According to r²SCAN+rVV10 with HSE06 band edges, a Te_Cd center in monoclinic Zn2CdTe3 (Cc) (at the chemical potential limit most favorable to the defect) has a formation energy with Fermi level at valence band top (charge +2) of 1.13 eV, a formation energy with Fermi level at valence band top (charge +1) of 1.24 eV, a formation energy with Fermi level at valence band top (charge 0) of 1.79 eV, a formation energy with Fermi level at valence band top (charge -1) of 3.13 eV and a formation energy with Fermi level at valence band top (charge -2) of 4.63 eV. According to PBEsol, NaCl-type CsBr has a Poisson's ratio (Hill average) of 0.304, a longitudinal speed of sound in a polycrystal of 2.302 km/s, a transverse speed of sound in a polycrystal of 1.220 km/s and an elastic Debye temperature of 113.0 K. As measured, CsBr (CsCl type, Pm-3m) has a longitudinal speed of sound of 2.491 km/s (single crystal, 286 K, Hill average of single-crystal constants, ultrasonic pulse), a transverse speed of sound of 1.413 km/s (single crystal, 286 K, Hill average of single-crystal constants, ultrasonic pulse) and a Debye temperature of 130 K (calorimetric). As measured, CsBr (Pm-3m) has a Poisson's ratio of 0.263 (298 K, adiabatic, Hill average of single-crystal elastic constants, ultrasonic). At the r2SCAN level, rhombohedral Cr8Cu3GeS16 (R3m) shows a magnetic moment of 0.00 μB per atom. At the CHGNet 0.3.0 (machine-learned potential) level, tetragonal Al2AgNaS4 (I-4) (under biaxial strain of +2% in the (001) plane) shows a lowest optical phonon at the zone centre (negative if imaginary) of 35.26 cm⁻¹.